First-principles data

* hexagonal GaIn₂Mg₃Ca₃ (P-62m): r²SCAN interband ε2 (3 eV) 7.7, interband ε2 (5 eV) 3.4
* tetragonal Nb₂Ta₂SrO₆ (P4/mmm): r²SCAN interband ε2 (3 eV) 7.4, interband ε2 (5 eV) 4.2
* tetragonal In₂PdIrBa (P4/nmm): r²SCAN interband ε2 (0.5 eV) 49, interband ε2 (0.75 eV) 34, interband ε2 (1 eV) 31, interband ε2 (1.25 eV) 29, interband ε2 (1.5 eV) 20, interband ε2 (2 eV) 16
* hexagonal In₃Ir₂Y₃ (P-62m): r²SCAN interband ε2 (3 eV) 12, interband ε2 (5 eV) 6.8
* Hf2Pd9Zn (P4/mmm): r²SCAN interband ε2 (0.5 eV) 27, interband ε2 (0.75 eV) 24, interband ε2 (1 eV) 11, interband ε2 (1.25 eV) 10, interband ε2 (1.5 eV) 15, interband ε2 (2 eV) 34
* monoclinic Ag₄Mg₂Ca₃ (C2/m): r²SCAN interband ε2 (0.5 eV) 95, interband ε2 (0.75 eV) 41, interband ε2 (1 eV) 21, interband ε2 (1.25 eV) 14, interband ε2 (1.5 eV) 10, interband ε2 (2 eV) 7.1
* tetragonal CoScC₂ (P4/nmm): r²SCAN interband ε2 (3 eV) 11, interband ε2 (5 eV) 8.9
* hexagonal Ni₃W₂Si (P6₃/mmc): r²SCAN interband ε2 (0.5 eV) 59, interband ε2 (0.75 eV) 55, interband ε2 (1 eV) 50, interband ε2 (1.25 eV) 47, interband ε2 (1.5 eV) 38, interband ε2 (2 eV) 27